| Crystal | Space group | Theory | Result |
|---|---|---|---|
| α-quartz germanium(IV) oxide | P3121, no. 152 | HSE06 hybrid DFT | cell volume V 126.6 Å³; number of atoms in the cell 9 |
| Li | Im-3m | rev-vdW-DF2 | cell volume V 40.23 Å³; number of atoms in the cell 2 |
| TaIrSi | Pnma | HSE06 hybrid DFT | unit cell volume (12 atoms) 174.9 Å³ |
| Co2 Dy2 Li1 | P4/mbm, no. 127 | DFT (PBE) | unit cell volume (10 atoms) 191.4 Å³; volume per atom 19.14 Å³ |